Simulation summary

We ran DFT (r2SCAN) on rhombohedral Rh4MgSc3 (space group R-3m) and found that its mean atomic volume is 16.1 Å^3/atom.
We ran DFT (PBEsol) on monoclinic SnIn2Pd5CuSb (space group Pm) and found that its mean atomic volume is 18.2 Å^3/atom.